Within r²SCAN, La3Mg2Ga9 [Immm] is found to have an imaginary part of the dielectric constant due to interband transitions at 0.5 eV of 98, an imaginary part of the dielectric constant due to interband transitions at 0.75 eV of 56, an imaginary part of the dielectric constant due to interband transitions at 1 eV of 43, an imaginary part of the dielectric constant due to interband transitions at 1.25 eV of 38, an imaginary part of the dielectric constant due to interband transitions at 1.5 eV of 33 and an imaginary part of the dielectric constant due to interband transitions at 2 eV of 28.
Rb4Np3PuO12 [Fmmm, #69] was studied in r²SCAN, where its electron effective mass for density of states calculations equals 6.1 m_e, its effective density of states in the conduction band at room temperature equals 3.8e+20 per cm³, its spacing of the two lowest conduction bands in the spin channel of the CBM equals 0.00 eV, its mh* equals 20 m_e, its m*_DOS,h equals 17 m_e and its Nv at room temperature equals 1.8e+21 per cm³.
Neutral H_i in ordered Hf0.5Ti0.5GeO4 [Imm2, #44] (24-atom cell, chemical potentials of the pure elements) was studied in PBEsol, where its energy of formation equals 0.26 eV.
Free holes in Zr6O11 [Pmm2, #25] was studied in r²SCAN with spin–orbit coupling (remark: The undoped crystal's own electrons and holes change the coefficient by 10 μV/K or more up to 10¹⁸ per cm³ at 600 K and up to 10¹⁹ at 900 K, and the second set's often at heavier doping and lower temperature too. Those values hang on the gap, and on giving electrons and holes the same relaxation time. r2SCAN usually makes a gap too narrow. HSE06 gives these bands a gap of 1.15 eV), where its S at carrier concentration 1e+18 cm⁻³ and T = 600 K equals 484 μV K⁻¹, its S at carrier concentration 1e+19 cm⁻³ and T = 600 K equals 425 μV K⁻¹, its S at carrier concentration 1e+20 cm⁻³ and T = 600 K equals 231 μV K⁻¹ and its S at carrier concentration 1e+21 cm⁻³ and T = 600 K equals 86 μV K⁻¹.
L12 TaRh3 was studied in r²SCAN, where its free-carrier plasma frequency equals 5.70 eV, its root mean square (RMS) electron velocity on the Fermi surface equals 6.23 ×10⁵ m/s and its ρλ equals 9.97 ×10⁻¹⁶ Ω m².
Within r²SCAN+rVV10, sodium gallate (NaGaO2) [R-3m, #166] is found to have a modulus of elasticity in shear of 88 GPa and a modulus of elasticity of 218 GPa.
Within r²SCAN, Sc4TaRh5 [P4/mmm] is found to have an imaginary part of the dielectric constant due to interband transitions at 3 eV of 8.3 and an imaginary part of the dielectric constant due to interband transitions at 5 eV of 14.
Within r²SCAN, Cs3Au2Br [Immm] is found to have a lowest ω_opt(Γ) (< 0 if imaginary) of 24.89 cm^-1.